Calculated properties

At the DFT (r2SCAN) level, tetragonal CuSbSiTe₄ [I-4, No. 82] shows a minimum optical phonon frequency ω_min at the Γ point (imaginary modes negative) of 37.91 cm-1.
At the r2SCAN+rVV10 level, tetragonal PrOBr [P4/nmm, No. 129] (600 K) shows a phonon frequency below which 50% of the heat is carried of 74 cm-1 and a phonon frequency below which 90% of the heat is carried of 390 cm-1.
At the rVV10 level, monoclinic C₅H₁₃Cl₃N₂Zn [P2₁, No. 4] (under 8 GPa pressure) shows a computed Eg of 5.21 eV.
At the DFT (r2SCAN) level, Ba2Sr3Au2 [C2/m] shows a fractional change in magnetic moment per fractional change in volume of -0.57.